Computed values

Compound  Symmetry  Theory  Remark  Result
rhombohedral Sc2OH4  R3m, rhombohedral  r2SCAN meta-GGA  -  cell volume V (hexagonal axes) 173.0 Å³; number of formula units Z 3; volume per atom 8.240 Å³
orthorhombic SiGe7  Amm2, orthorhombic  DFT-LDA  -  conventional cell volume (16 atoms) 344.0 Å³
IrPtAl2  P4/mmm  MACE-MPA-0 (machine-learned potential)  -  unit cell volume (Z = 1) 56.90 Å³
orthorhombic FrZnI3  Cmc2_1, orthorhombic  GGA-PBEsol  doubtful: it relaxed to a cell whose proportions differ from the given one's by over 8%  unit cell volume (20 atoms) 850.8 Å³
TiNi3  Fmmm  GGA-PBEsol  -  cell volume (Z = 4) 181.2 Å³; volume per atom 11.33 Å³
TlAgCdSe2  P3m1  r²SCAN+rVV10  -  conventional cell volume 132.8 Å³; number of atoms in the cell 5; volume per atom 26.55 Å³
tetragonal LiCdZnF6  P4_2nm, tetragonal  r2SCAN meta-GGA  -  unit cell volume (18 atoms) 216.4 Å³
cubic Mg4Te3Se  Pm-3m, cubic  BLYP+D3(BJ)  -  volume of the unit cell 191.6 Å³; number of atoms in the cell 8; volume per atom 23.96 Å³